First-principles data

Calculations on CaPtAl₉ in No. 194 with r2SCAN meta-GGA yield a Re(ε) at 633 nm of -11 and an ε″(633 nm) of 37.
With LDA (VWN), we obtain for rock salt gallium monophosphide an electronic DOS in a window of about ±0.2 eV centered on the Fermi energy of 0.534 states/eV per atom and a mean Fermi velocity ⟨vF⟩ of 8.363 10⁵ m/s.
With HSE06 hybrid DFT, we obtain for C₆H₄N₈O₃ in No. 15 a theoretical bandgap of 3.57 eV.
With r2SCAN meta-GGA, we obtain for CaGd₂O₄ in No. 227 an O quadrupolar asymmetry parameter ηQ of 0.90, a magnitude of e²qQ/h at the O site of 0.011 MHz and a highest nuclear quadrupole resonance frequency of oxygen of 0.003 MHz.
Calculations on the (0001) facet of Cd₂Sn₇Te₁₀ in No. 166 with r2SCAN meta-GGA yield a surface formation energy of 0.07 J/m².
Calculations on Pr2Ru2Al2C in C2/m with r2SCAN+SOC yield an electronic DOS in a window of about ±0.2 eV centered on the Fermi energy of 0.797 states/eV per atom, a maximum site-projected spin moment of 1.928 Bohr magnetons and a maximum magnitude of the site-projected orbital moment of 0.442 Bohr magnetons.
With r2SCAN meta-GGA, we obtain for KNaGa₂H₈ in No. 166 a formation energy of -0.21 eV/atom.
Calculations on Fe4(PO4)3(OH)3 in C2/c with r2SCAN+U yield an antiferromagnetic transition temperature of 63 K, a magnetic transition temperature (MFA) of 226 K and a TCW of -227 K.